DFT results

r2SCAN gives ZnP$_{2}$S$_{6}$ (C2/c) a nearest neighbours (P–S) of 1.98 Å and a nearest neighbours (Zn–S) of 2.32 Å. r2SCAN predicts that CaPd$_{4}$Sn$_{6}$ (I$\bar{4}$2m) has a nearest neighbours (Pd–Sn) of 2.64 Å and a nearest neighbours (Ca–Pd) of 3.18 Å. r2SCAN predicts that CsCuC2 (P42/mmc) has a nearest neighbours (C–C) of 1.25 Å, a nearest neighbours (Cu–C) of 1.83 Å and a nearest neighbours (Cs–C) of 3.44 Å. r2SCAN predicts that Ag$_{2}$Au$_{3}$In$_{2}$ (C2/m) has a nearest neighbours (Au–In) of 2.77 Å, a nearest neighbours (Au–Au) of 2.85 Å and a nearest neighbours (Ag–Au) of 2.90 Å. r2SCAN+rVV10 gives LiCe2Br8 (C2/m) a nearest neighbours (Li–Br) of 2.69 Å and a nearest neighbours (Ce–Br) of 2.86 Å. r2SCAN predicts that Na$_{3}$Sc$_{3}$TeS$_{8}$ (R$\bar{3}$m) has a nearest neighbours (Sc–S) of 2.60 Å, a nearest neighbours (Te–S) of 2.64 Å and a nearest neighbours (Na–S) of 2.88 Å. r2SCAN gives TaMnGa (Imma) a nearest neighbours (Mn–Mn) of 2.46 Å, a nearest neighbours (Mn–Ga) of 2.51 Å and a nearest neighbours (Ta–Ga) of 2.92 Å. r2SCAN predicts that Ta$_{3}$VRu$_{2}$ (Cmmm) has a nearest neighbours (Ta–V) of 2.69 Å and a nearest neighbours (Ta–Ru) of 2.71 Å. r2SCAN gives Ag$_{9}$Ge$_{2}$O$_{8}$I (C2/m) a nearest neighbours (Ge–O) of 1.76 Å, a nearest neighbours (Ag–O) of 2.14 Å and a nearest neighbours (Ag–I) of 3.38 Å. r2SCAN predicts that NaAg$_{2}$GaF$_{8}$ (C2/m) has a nearest neighbours (Ga–F) of 1.89 Å, a nearest neighbours (Ag–F) of 2.03 Å and a nearest neighbours (Na–F) of 2.20 Å. r2SCAN predicts that LiGaO$_{2}$ (lithium gallate) (Pna2$_{1}$) has a nearest neighbours (Ga–O) of 1.84 Å and a nearest neighbours (Li–O) of 1.96 Å. r2SCAN+rVV10 predicts that KZnCrTe$_{3}$ (P2$_{1}$/m) has a nearest neighbours (Zn–Te) of 2.58 Å, a nearest neighbours (Cr–Te) of 2.72 Å and a nearest neighbours (K–Te) of 3.49 Å. r2SCAN gives BiReO$_{4}$ (Cmcm) a nearest neighbours (Re–O) of 1.86 Å and a nearest neighbours (Bi–O) of 2.26 Å. r2SCAN predicts that DyPaN$_{2}$Se (I4mm) has a nearest neighbours (Pa–N) of 2.17 Å, a nearest neighbours (Dy–N) of 2.29 Å and a nearest neighbours (Dy–Se) of 3.34 Å. r2SCAN predicts that YCu$_{2}$In$_{3}$ (P6/mmm) has a nearest neighbours (Cu–In) of 2.68 Å and a nearest neighbours (Y–Cu) of 3.35 Å. r2SCAN predicts that MgTeO$_{4}$ (Cmmm) has a nearest neighbours (Te–O) of 1.85 Å and a nearest neighbours (Mg–O) of 2.02 Å. r2SCAN gives Bi$_{2}$InRhO$_{6}$ (P2$_{1}$/c) a nearest neighbours (Rh–O) of 2.05 Å, a nearest neighbours (In–O) of 2.17 Å and a nearest neighbours (Bi–O) of 2.31 Å. r2SCAN gives In$_{12}$Ga$_{6}$Bi (P$\bar{1}$) a nearest neighbours (Ga–Ga) of 2.57 Å, a nearest neighbours (In–Ga) of 2.79 Å and a nearest neighbours (In–Bi) of 3.14 Å. r2SCAN gives Ag$_{12}$Sb$_{4}$S$_{13}$ (I$\bar{4}$3m) a nearest neighbours (Sb–S) of 2.44 Å and a nearest neighbours (Ag–S) of 2.47 Å. r2SCAN gives Ca$_{3}$Au$_{2}$Si$_{4}$ (C2/m) a nearest neighbours (Si–Si) of 2.30 Å, a nearest neighbours (Au–Si) of 2.41 Å, a nearest neighbours (Ca–Si) of 3.18 Å and a nearest neighbours (Ca–Au) of 3.21 Å. r2SCAN+U predicts that Ba2PuTaO6 (C2/m) has a nearest neighbours (Ta–O) of 2.00 Å, a nearest neighbours (Pu–O) of 2.32 Å and a nearest neighbours (Ba–O) of 2.72 Å. r2SCAN+U predicts that Tl$_{2}$PbUBr$_{8}$ (P$\bar{1}$) has a nearest neighbours (U–Br) of 2.74 Å, a nearest neighbours (Pb–Br) of 2.95 Å and a nearest neighbours (Tl–Br) of 3.12 Å. r2SCAN+rVV10 gives AgAlSiSe$_{4}$ (I$\bar{4}$) a nearest neighbours (Si–Se) of 2.29 Å, a nearest neighbours (Al–Se) of 2.41 Å and a nearest neighbours (Ag–Se) of 2.64 Å. r2SCAN predicts that YMg$_{5}$Ag$_{2}$ (Immm) has a nearest neighbours (Mg–Ag) of 2.78 Å and a nearest neighbours (Y–Ag) of 3.17 Å. r2SCAN gives Ir$_{5}$InGa$_{4}$ (P4/mmm) a nearest neighbours (Ir–Ga) of 2.56 Å and a nearest neighbours (Ir–In) of 2.88 Å. r2SCAN+U predicts that Ba$_{2}$CoPtO$_{6}$ (P$\bar{3}$m1) has a nearest neighbours (Co–O) of 1.90 Å, a nearest neighbours (Pt–O) of 2.02 Å and a nearest neighbours (Ba–O) of 2.86 Å. r2SCAN gives MgAl2 (P63/mmc) a nearest neighbours (Al–Al) of 2.64 Å and a nearest neighbours (Mg–Al) of 3.13 Å. r2SCAN+rVV10 gives KLaSe$_{2}$ (P6$_{3}$/mmc) a nearest neighbours (La–Se) of 3.02 Å and a nearest neighbours (K–Se) of 3.35 Å. r2SCAN gives SrMgAu$_{2}$Ga (I$\bar{4}$m2) a nearest neighbours (Au–Ga) of 2.68 Å, a nearest neighbours (Mg–Au) of 2.68 Å and a nearest neighbours (Sr–Au) of 3.37 Å. r2SCAN+U+rVV10 predicts that Cr$_{2}$MoO$_{8}$ (Cmm2) has a nearest neighbours (Cr–O) of 1.55 Å and a nearest neighbours (Mo–O) of 1.69 Å. r2SCAN+rVV10 predicts that Na$_{3}$PaI$_{6}$Br$_{2}$ (C2/m) has a nearest neighbours (Na–Br) of 2.74 Å and a nearest neighbours (Pa–I) of 2.95 Å. r2SCAN predicts that Mn3FeS6 (R-3) has a nearest neighbours (Mn–S) of 2.38 Å and a nearest neighbours (Fe–S) of 2.42 Å.